{"compound": "cubic VFeSb(110) deposited on tetragonal BaSrTi2O6(100) [perovskite (110)]", "method": "r²SCAN+rVV10", "interface separation energy [J m⁻²]": 1.97, "minimum interfacial distance [Å]": 1.82, "interface dipole Δ [eV]": 0.73}
{"compound": "orthorhombic perovskite BaTiO3(100) deposited on rhombohedral TlBiS2(01-12)", "method": "r²SCAN+rVV10", "interface separation energy [J m⁻²]": 0.895, "minimum interfacial distance [Å]": 2.45, "interface dipole Δ [eV]": -0.359}
{"compound": "P6/mmm TaB2(10-11) on P63/mmc Li3P(10-10)", "method": "r²SCAN+rVV10", "remark": "this method failed a lab check: work of separation", "interface separation energy [J m⁻²]": 1.22}
{"compound": "I4/mmm MoSi2(001) on P-1 HfZrO4(001) [baddeleyite (001)]", "method": "r²SCAN+rVV10", "remark": "this method failed a lab check: work of separation", "interface separation energy [J m⁻²]": 1.61}
{"compound": "tetragonal Y2BiO2(101) deposited on tetragonal MnIr(110)", "method": "r²SCAN+rVV10", "interface separation energy [J m⁻²]": 1.92, "minimum interfacial distance [Å]": 2.13, "contact potential difference Φ(film) − Φ(substrate) [eV]": -1.22}
{"compound": "cubic Rb2PbCl6(110) deposited on cuprite Cu2O(110)", "method": "r²SCAN+rVV10", "interface separation energy [J m⁻²]": 1.06, "minimum interfacial distance [Å]": 2.10, "interface dipole Δ [eV]": 1.34}
{"compound": "Cmcm VB(010) on P-3m1 CaMg2Sb2(10-11)", "method": "r²SCAN+rVV10", "remark": "this method failed a lab check: work of separation", "interface separation energy [J m⁻²]": 2.05}
{"compound": "hexagonal Ti2AlC(0001) deposited on tetragonal AlInP2(112) [zincblende (110)]", "method": "r²SCAN+rVV10", "remark": "this method failed a lab check: work of separation", "interface separation energy [J m⁻²]": 3.12}
{"compound": "CsCl-type HoMg(100) deposited on TaN(10-11) (P-6m2)", "method": "r²SCAN+rVV10", "interface separation energy [J m⁻²]": 3.51, "minimum interfacial distance [Å]": 2.51, "contact potential difference Φ(film) − Φ(substrate) [eV]": -1.25}
{"compound": "B3 BeTe(110) deposited on monoclinic Ga2O3(100)", "method": "r²SCAN+rVV10", "interface separation energy [J m⁻²]": 0.478, "minimum interfacial distance [Å]": 1.59, "interface dipole Δ [eV]": 0.934}
{"compound": "P-3m1 TiTe2(0001) on C2/m As2Te3(001)", "method": "r²SCAN+rVV10", "remark": "this method failed a lab check: work of separation", "interface separation energy [J m⁻²]": 0.27}
{"compound": "cubic CoAl2O4(100) deposited on cubic GaAs(100), coincidence cell 2", "method": "r²SCAN+rVV10", "interface separation energy [J m⁻²]": 1.76, "minimum interfacial distance [Å]": 1.92, "interface dipole Δ [eV]": 1.13}
{"compound": "orthorhombic YGe(010) deposited on rhombohedral CuAlO2(01-12)", "method": "r²SCAN+rVV10", "remark": "this method failed a lab check: work of separation", "interface separation energy [J m⁻²]": 1.14}
{"compound": "orthorhombic ScAlN2(110) [wurtzite (10-10)] deposited on rhombohedral AlF3(10-14)", "method": "r²SCAN+rVV10", "interface separation energy [J m⁻²]": 2.46, "minimum interfacial distance [Å]": 1.77, "interface dipole Δ [eV]": -5.05}
{"compound": "I-4 ZnIn2Te4(100) on I4/mmm Cs2HgO2(001)", "method": "r²SCAN+rVV10", "interface separation energy [J m⁻²]": 0.225, "minimum interfacial distance [Å]": 2.50, "interface dipole Δ [eV]": 1.88}
{"compound": "cubic HoTl(110) deposited on cubic SrO(100), coincidence cell 2", "method": "r²SCAN+rVV10", "remark": "this method failed a lab check: work of separation", "interface separation energy [J m⁻²]": 1.15}